DFT results

compound & symmetry & case & functional & κ$_{lat}$ (a axis) [W m⁻¹ K⁻¹] & phonon thermal conductivity along b [W m⁻¹ K⁻¹] & κ$_L$ along c [W m⁻¹ K⁻¹] \\
\hline
CoNb$_2$O$_6$ & #60 & for T = 600 K & r²SCAN+U & 2.8 & 2.7 & 3.8 \\